C on O's site next to Hf on Si's site in α-quartz SiO2 (P3221) was studied in hybrid DFT (HSE06) (remark: C_O–Hf_Si(-2) has rearranged away from the named sites), where its E_bind for (C_O-Hf_Si)′′ from C_O′′ + Hf_Si^{×} (energy cost of separating the pair) equals 1.28 eV. Within r²SCAN+rVV10, RbNiThS3 (Cmcm) is found to have a magnitude of the Ni spin magnetic moment with spin-orbit coupling of 0.84 μ_B. Within r²SCAN + spin-orbit coupling, electrons in the conduction band of Hf2La2O5S2 (No. 139) is found to have a S (300 K, doping 1e+18 cm⁻³) of -490 μV K⁻¹, a S (300 K, doping 1e+19 cm⁻³) of -292 μV K⁻¹ and a S (300 K, doping 1e+20 cm⁻³) of -102 μV K⁻¹. Within HSE06 + spin-orbit coupling, the Ga0.9375Al0.0625P–Al0.6875Ga0.3125As0.4375P0.5625 heterointerface grown on GaAs0.0625P0.9375(001) is found to have a conduction band offset of Al0.6875Ga0.3125As0.4375P0.5625 with respect to Ga0.9375Al0.0625P of -0.337 eV, a valence band offset of Ga0.9375Al0.0625P with respect to Al0.6875Ga0.3125As0.4375P0.5625 of 0.019 eV, a calculated band gap of Ga0.9375Al0.0625P of 2.200 eV and a calculated band gap of Al0.6875Ga0.3125As0.4375P0.5625 of 1.882 eV. Within DFT (r2SCAN), Zn3Ni2Ca (No. 191) is found to have a Re(ε) at 633 nm of -1.9 and an imaginary part of the dielectric constant at a wavelength of 633 nm of 13. P on S's site in anorpiment (As2S3) (P-1) (site 2i at 0.31 0.78 0.62) was studied in r²SCAN+rVV10 with HSE06 band edges, where its free-to-bound emission linewidth at 300 K (electron capture in charge state 0) equals 0.32 eV. B20 CoGe (-0.75% isotropic strain within the (111) plane) was studied in PBEsol+DMFT, where its maximum dynamically screened moment of a d shell in the paramagnetic state equals 0.124 μ_B, its maximum instantaneous local moment of a d shell equals 1.358 μ_B and its quasiparticle mass enhancement equals 1.369. Within DFT (r2SCAN), Tl2PtU3O12 (R-3m) is found to have a mean Tl Bader volume of 36.8 Å³, a mean Pt Bader volume of 12.2 Å³, a mean U Bader volume of 14.4 Å³ and a mean O Bader volume of 15.8 Å³. Within DFT (PBEsol), Co2LaGeP (No. 107) (remark: without LO-TO splitting) is found to have a top zone-centre optical mode of 362 cm-1. AgLaCaTe2Se (No. 63) was studied in r²SCAN+rVV10, where its centroid of the occupied Te 5s PDOS (E_VBM = 0) equals -10.55 eV, its per-atom electron population of the occupied Te(5p) states equals 4.8, its centroid of the occupied Te 5p PDOS (E_VBM = 0) equals -2.02 eV, its per-atom electron population of the occupied Se(4p) states equals 5.0 and its centroid of the occupied Se 4p PDOS (E_VBM = 0) equals -2.78 eV. Within HISS, ZrCu4S4 (No. 121) (-1.6% isotropic strain within the (110) plane) is found to have a calculated VBM–CBM gap of 3.07 eV. V3KO7 (No. 12) was studied in r²SCAN+U, where its E_above_hull equals 5 meV/atom and its mass density equals 3.54 g cm⁻³.